Computed values

When a He interstitial (He(i)) in NiPSc (Pnma) is calculated with r²SCAN, the He–host binding energy for a single guest atom is -2.96 eV, the lattice volume expansion due to a single helium interstitial is 6.5 Å3 and the change in total magnetization of the cell upon insertion of one He atom is 0.00 μ_B.